CuMg14FeO16 in P4/mmm by r2SCAN+U => ΔE_hull 39 meV per atom, electronic DOS g(E_F) 0.09 per eV per atom, band value of the electronic specific heat coefficient 6.4 mJ/(mol K²), crystal density 3.96 g/cm3
ScHfMn4 in F-43m by r2SCAN meta-GGA => ΔE_hull 38 meV per atom, cohesive energy per atom 4.01 eV per atom, electronic DOS g(E_F) 0.63 per eV per atom, band value of the electronic specific heat coefficient 8.94 mJ/(mol K²), crystal density 7.66 g/cm3, SOC-corrected formation energy -0.129 eV per atom
Ni2CoGa in I4/mmm by r2SCAN meta-GGA => ΔE_hull 66 meV per atom, cohesive energy per atom 4.40 eV per atom, electronic DOS g(E_F) 0.37 per eV per atom, band value of the electronic specific heat coefficient 3.52 mJ/(mol K²), crystal density 9.11 g/cm3
V5CrRu2 in I4/mmm by r2SCAN meta-GGA => ΔE_hull 22 meV per atom, cohesive energy per atom 5.22 eV per atom, electronic DOS g(E_F) 0.39 per eV per atom, band value of the electronic specific heat coefficient 7.28 mJ/(mol K²), crystal density 8.12 g/cm3
Cr23C6-type Co20Al3B6 by r2SCAN meta-GGA => molar heat capacity at constant volume at 50 K 72 J/(mol K), molar heat capacity at constant volume at 100 K 273 J/(mol K), molar heat capacity at constant volume at 200 K 508 J/(mol K), molar heat capacity at constant volume at 298 K 606 J/(mol K), molar heat capacity at constant volume at 600 K 690 J/(mol K), molar heat capacity at constant volume at 1000 K 710 J/(mol K)
barite (BaSO4) by r2SCAN meta-GGA => phonon entropy at 50 K 16.8 J/(mol K), phonon entropy at 100 K 48.0 J/(mol K), phonon entropy at 200 K 96.6 J/(mol K), phonon entropy at 298 K 133.8 J/(mol K), phonon entropy at 600 K 214.8 J/(mol K), phonon entropy at 1000 K 284.4 J/(mol K) [observed: standard entropy = 132 J/(mol K) (298.15 K)]
laitakarite (Bi4Se3) by r2SCAN+rVV10 => ΔE_hull 5 meV per atom, cohesive energy per atom 2.92 eV per atom, electronic DOS g(E_F) 0.04 per eV per atom, band value of the electronic specific heat coefficient 0.77 mJ/(mol K²), crystal density 8.30 g/cm3, SOC-corrected formation energy -0.256 eV per atom
Ca2Ag3Ge in Fmmm by r2SCAN meta-GGA => ΔE_hull 73 meV per atom, cohesive energy per atom 3.11 eV per atom, electronic DOS g(E_F) 0.36 per eV per atom, band value of the electronic specific heat coefficient 5.10 mJ/(mol K²), crystal density 5.76 g/cm3
Sr2Au4ZnAl3 in P-4m2 by r2SCAN meta-GGA => ΔE_hull 12 meV per atom, cohesive energy per atom 3.61 eV per atom, electronic DOS g(E_F) 0.48 per eV per atom, band value of the electronic specific heat coefficient 11.2 mJ/(mol K²), crystal density 8.65 g/cm3, SOC-corrected formation energy -0.678 eV per atom
non-crystalline Ge–As–Se (7 at.% Ge, 31 at.% As and 62 at.% Se) by r2SCAN+rVV10 (remark: a learned potential made the glass) => vibrational contribution to the entropy at 300 K 5.00 k_B per atom, zero-point energy (ZPE) 26.7 meV per atom
ScH2Br in R-3m by r2SCAN+rVV10 => phonon entropy at 50 K 4.8 J/(mol K), phonon entropy at 100 K 19.2 J/(mol K), phonon entropy at 200 K 45.6 J/(mol K), phonon entropy at 298 K 66.4 J/(mol K), phonon entropy at 600 K 114.4 J/(mol K), phonon entropy at 1000 K 158.4 J/(mol K)
Ti2CrIr5 in Pbam by r2SCAN meta-GGA => ΔE_hull 3 meV per atom, cohesive energy per atom 6.77 eV per atom, electronic DOS g(E_F) 0.61 per eV per atom, band value of the electronic specific heat coefficient 11.60 mJ/(mol K²), crystal density 16.1 g/cm3, SOC-corrected formation energy -0.703 eV per atom
C2H6KN4O4P in Fdd2 by r2SCAN+rVV10 => molar heat capacity at constant volume at 50 K 45 J/(mol K), molar heat capacity at constant volume at 100 K 95 J/(mol K), molar heat capacity at constant volume at 200 K 158 J/(mol K), molar heat capacity at constant volume at 298 K 207 J/(mol K), molar heat capacity at constant volume at 600 K 306 J/(mol K), molar heat capacity at constant volume at 1000 K 365 J/(mol K)
Pd8ZnSb2 in C2/m by r2SCAN meta-GGA => ΔE_hull 52 meV per atom, cohesive energy per atom 3.97 eV per atom, electronic DOS g(E_F) 0.41 per eV per atom, band value of the electronic specific heat coefficient 10.7 mJ/(mol K²), crystal density 10.76 g/cm3, SOC-corrected formation energy -0.382 eV per atom
V3Se2 in I4/mmm by PBEsol+DMFT => Sommerfeld coefficient γ 11.270 mJ/(mol K²)
CrRu3Zn2 in P4/mmm by PBEsol+DMFT => Sommerfeld coefficient γ 25.314 mJ/(mol K²)
Sr2Ca2Cu3GaO9 in Ima2 by r2SCAN meta-GGA => ΔE_hull 15 meV per atom, cohesive energy per atom 4.92 eV per atom, electronic DOS g(E_F) 0.16 per eV per atom, band value of the electronic specific heat coefficient 6.6 mJ/(mol K²), crystal density 5.17 g/cm3
BaAg2S2 in P-3m1 by r2SCAN meta-GGA => phonon entropy at 50 K 43.0 J/(mol K), phonon entropy at 100 K 96.5 J/(mol K), phonon entropy at 200 K 169.5 J/(mol K), phonon entropy at 298 K 216.5 J/(mol K), phonon entropy at 600 K 301.5 J/(mol K), phonon entropy at 1000 K 365.0 J/(mol K)
Ruddlesden-Popper Ba2SnO4 in I4/mmm by r2SCAN, quasi-harmonic to first order, at constant pressure, with the electrons' part, if any => r2SCAN isobaric heat capacity at 300 K 151.2 J/(mol K)
Zr2CSe in R3m by r2SCAN meta-GGA => ΔE_hull 22 meV per atom, cohesive energy per atom 6.75 eV per atom, electronic DOS g(E_F) 0.11 per eV per atom, band value of the electronic specific heat coefficient 1.04 mJ/(mol K²), crystal density 6.89 g/cm3
Ca4Au3Ga in Pmm2 by r2SCAN meta-GGA => ΔE_hull 25 meV per atom, cohesive energy per atom 3.43 eV per atom, electronic DOS g(E_F) 0.64 per eV per atom, band value of the electronic specific heat coefficient 12.00 mJ/(mol K²), crystal density 6.72 g/cm3, SOC-corrected formation energy -0.758 eV per atom
Ag2Cu3Al, (001) film, about 13 Å thick (on the ordered crystal's own axes), with Ni for the outermost Ag by PBEsol+DMFT => Sommerfeld coefficient γ 10.470 mJ/(mol K²)
MgCd2RuO6 in P21/c by r2SCAN meta-GGA => ΔE_hull 42 meV per atom, cohesive energy per atom 4.19 eV per atom, electronic DOS g(E_F) 0.38 per eV per atom, band value of the electronic specific heat coefficient 8.9 mJ/(mol K²), crystal density 6.62 g/cm3
Ti2ZnSn in I4/mmm by r2SCAN meta-GGA => ΔE_hull 66 meV per atom, cohesive energy per atom 3.85 eV per atom, electronic DOS g(E_F) 0.69 per eV per atom, band value of the electronic specific heat coefficient 6.48 mJ/(mol K²), crystal density 6.83 g/cm3, SOC-corrected formation energy -0.325 eV per atom
La2NiIr2 in Immm by r2SCAN meta-GGA => ΔE_hull 43 meV per atom, cohesive energy per atom 5.97 eV per atom, electronic DOS g(E_F) 0.43 per eV per atom, band value of the electronic specific heat coefficient 5.05 mJ/(mol K²), crystal density 11.4 g/cm3, SOC-corrected formation energy -0.609 eV per atom
Ca3LaIn2 in Pmc21 by r2SCAN meta-GGA => ΔE_hull 39 meV per atom, cohesive energy per atom 2.98 eV per atom, electronic DOS g(E_F) 0.82 per eV per atom, band value of the electronic specific heat coefficient 11.64 mJ/(mol K²), crystal density 4.13 g/cm3
LaCuAsP in Imm2 by r2SCAN meta-GGA => ΔE_hull 62 meV per atom, cohesive energy per atom 4.47 eV per atom, electronic DOS g(E_F) 0.20 per eV per atom, band value of the electronic specific heat coefficient 1.92 mJ/(mol K²), crystal density 6.27 g/cm3
PuZn2P2 in P-3m1 by r2SCAN meta-GGA => ΔE_hull 0.0 meV per atom, cohesive energy per atom 3.37 eV per atom, electronic DOS g(E_F) 0.19 per eV per atom, band value of the electronic specific heat coefficient 2.25 mJ/(mol K²), crystal density 7.71 g/cm3, SOC-corrected formation energy -0.762 eV per atom
Zr2AlB2 in Cmmm by r2SCAN meta-GGA => ΔE_hull 80 meV per atom, cohesive energy per atom 6.25 eV per atom, electronic DOS g(E_F) 0.25 per eV per atom, band value of the electronic specific heat coefficient 2.95 mJ/(mol K²), crystal density 5.60 g/cm3
AgCrOF4 in P-1 by r2SCAN+U => ΔE_hull 131 meV per atom, electronic DOS g(E_F) 0.32 per eV per atom, band value of the electronic specific heat coefficient 5.18 mJ/(mol K²), crystal density 4.67 g/cm3
BaY2Pt9 in R-3m by r2SCAN meta-GGA => ΔE_hull 37 meV per atom, cohesive energy per atom 6.02 eV per atom, electronic DOS g(E_F) 0.69 per eV per atom, band value of the electronic specific heat coefficient 19.6 mJ/(mol K²), crystal density 15.13 g/cm3, SOC-corrected formation energy -0.878 eV per atom
La4GeCBi in Cmcm by r2SCAN meta-GGA => ΔE_hull 89 meV per atom, cohesive energy per atom 4.93 eV per atom, electronic DOS g(E_F) 0.48 per eV per atom, band value of the electronic specific heat coefficient 7.91 mJ/(mol K²), crystal density 6.59 g/cm3, SOC-corrected formation energy -0.713 eV per atom